Calculated properties

When YZnAl (space group No. 194) is calculated with hybrid DFT (HSE06), the mean density of states in a window of roughly ±0.4 eV centred on EF is 0.463 states/eV per atom.